Ni3IrZn (P21/c) by r2SCAN => states at the Fermi level 0.77 per eV per atom